How well do first-principles methods describe insoluble anhydrite (CaSO4)?

### Young's modulus
| source | value | notes |
|---|---|---|
| r2SCAN meta-GGA | 87 GPa | calculated |
| r²SCAN+rVV10 | 89 GPa | calculated |
| DFT (PBEsol) | 82.74 GPa | calculated |
| experiment | 87 GPa | anhydrite |

### Entropy at 300 K
| source | value | notes |
|---|---|---|
| DFT (PBEsol) | 109.1 J/(K mol CaSO4) | calculated |
| experiment | 106.7 J/(mol K) | standard entropy, insoluble form, 298 K |
| experiment | 106.69 J/(mol K) | standard entropy, anhydrite (insoluble) |
| experiment | 25.5 cal/(mol K) | standard entropy, anhydrite (insoluble), 298 K |

### Bulk modulus
| source | value | notes |
|---|---|---|
| r²SCAN+rVV10 | 73 GPa | calculated |
| r2SCAN meta-GGA | 68.8 GPa | calculated |
| DFT (PBEsol) | 65.71 GPa | calculated |
| AFQMC on the volume (with the RPA's size correction) | 68 GPa | calculated |
| experiment | 54.38 GPa | anhydrite, 298 K |